We ran band alignment (HSE06, as a correction to r2SCAN) on pyrochlore Sc2Si2O7 (110) (against: GaAs) and found that its HSE06 conduction band offset relative to GaAs is 2.08 eV, its hole barrier height Φh from GaAs (HSE06) is 2.24 eV and its HSE06 limiting barrier height from GaAs at the most stable surface is 2.08 eV.